Simulation summary

| formula | symmetry | method | unit cell volume [Å³] | number of formula units Z |
|---|---|---|---|---|
| Y8C3I9 | C2/m | r2SCAN+rVV10 | 1148 | 2 |